First-principles data

According to MACE-MPA-0 (machine-learned potential), Mg2SrP2 in I4/mmm has a unit cell volume of 226.4 Å³ and a number of formula units Z of 2.

At the DFT (r2SCAN) level, Nb5N6 in P63/mcm shows a volume of the unit cell of 244.6 Å³, a number of formula units Z of 2 and a volume per atom of 11.12 Å³.

According to r2SCAN+rVV10, Ge5Te6 in C2/m has a cell volume V of 591.8 Å³ and a number of formula units Z of 2.

At the DFT (PBEsol) level, SmKS2 in R-3m shows a volume of the unit cell (hexagonal axes, 12 atoms) of 315.6 Å³ and a volume per atom of 26.30 Å³.

According to PET-OMat-S (machine-learned potential), TaZrC2 in R-3m has a unit cell volume (hexagonal axes, 12 atoms) of 144.5 Å³ and a volume per atom of 12.04 Å³.

According to CHGNet 0.3.0 (machine-learned potential), W2CuMgO8 in P2 has a unit-cell volume of 136.5 Å³ and a number of formula units Z of 1.

According to DFT (PBEsol), ordered Si0.5Ge0.25Sn0.25 in P-4m2 has a unit-cell volume of 95.99 Å³ and a number of atoms in the cell of 4.

According to DFT (r2SCAN), CaMnOS in Cmc21 has a conventional cell volume of 289.6 Å³ and a number of atoms in the cell of 16.

At the DFT (PBE) level, Ir4NiSi10 in I4/m shows a conventional cell volume (30 atoms) of 454.3 Å³.

At the DFT (PBEsol) level, RhKO2 in R3m shows a unit cell volume (hexagonal axes) of 150.2 Å³, a number of atoms in the cell of 12 and a volume per atom of 12.51 Å³.

At the PET-OMAD-S (machine-learned potential) level, SnGePb4 in Cm shows a volume of the conventional unit cell of 442.3 Å³ and a number of formula units Z of 2.

According to hybrid DFT (HSE06), ZnGe2O5 in C2/c has a volume of the unit cell of 362.3 Å³ and a number of atoms in the cell of 32.